First-principles data

formula	functional	remark	static dielectric constant
amorphous GeAsTeSe (atomic ratio Ge:As:Te:Se = 24:31:8:37)	r²SCAN	a learned potential made the glass	13.866